MoMn2Al in Fm-3m, -1.5% biaxial strain parallel to (001); DFT-PBEsol (remark: without LO-TO splitting); ω_max(Γ) 377 cm^-1
ScNb3Co8 in R3m; DFT-PBEsol; mean density of states in a window of roughly ±0.4 eV centred on EF 1.387 states/eV per atom
SrFe2AsP in I4mm; DFT-r2SCAN; mean-field transition temperature TMF 553 K; asymptotic Curie temperature -1170 K; width of the magnon spectrum 367 meV; spin-wave velocity vsw (maximum) 110 km s⁻¹
Mn4GaSn3 in R3; DFT-r2SCAN; volume 18.1 Å³/atom
Sc2GaTe in P63/mmc; DFT-r2SCAN; calculated energy band gap 0.00 eV
Ag5In2O6 in P-31m; DFT-r2SCAN (remark: metallic, and in good metals electrons carry most of the heat); B/G 6.18; longitudinal acoustic velocity 4.42 km s⁻¹; transverse speed of sound 1.61 km s⁻¹; Debye velocity 1.83 km s⁻¹; θ_Debye 226 K; κph,min 0.73 W/(m K)
LaAuSb in P6_3/mmc; r²SCAN+SOC (remark: The undoped crystal's own electrons and holes change the coefficient by 10 μV/K or more up to 10²⁰ per cm³ at 300 K, up to 10²⁰ at 600 K and up to 10²⁰ at 900 K, and the second set's often at heavier doping and lower temperature too. Those values, of which some even have their sign reversed, hang on the overlap, and on giving electrons and holes the same relaxation time. r2SCAN can close a real gap); undoped thermopower S at 900 K with relaxation time inversely proportional to the DOS 16 μV/K
AsPO5 in P2_12_12_1; DFT-r2SCAN; most intense Raman peak 521 cm^-1; percentage of the total Raman spectral area in the strongest line 24; scattering efficiency of the strongest Raman-active phonon 110 ×10⁻⁹ per cm per sr; Raman efficiency (total) 450 ×10⁻⁹ per cm per sr; average electronic contribution to the dielectric constant 3.08
AlAs/Zn0.6875Cd0.1875Mg0.125S0.75Te0.25, strained to GaAs (110); HSE06+SOC (remark: this method failed a lab check: barrier for electrons); barrier height for electrons going from AlAs to Zn0.6875Cd0.1875Mg0.125S0.75Te0.25 -0.294 eV
antiperovskite Nd3AlC; DFT-r2SCAN; neodymium 5d occupation number per atom 2.0; EF-referenced center of mass of the occupied Nd 5d partial DOS -1.53 eV; aluminum 3p occupation number per atom 2.5; EF-referenced center of mass of the occupied Al 3p partial DOS -0.85 eV; carbon 2p occupation number per atom 3.1; EF-referenced center of mass of the occupied C 2p partial DOS -1.73 eV
NbVCu in P2_1/m; DFT-r2SCAN; logarithmic derivative of the magnetic moment with respect to volume 7.76; incompressibility K 162 GPa
Y8C3OSe4 in R-3m; DFT-r2SCAN; ε″ (interband, 3 eV) 4.4; ε″ (interband, 5 eV) 6.9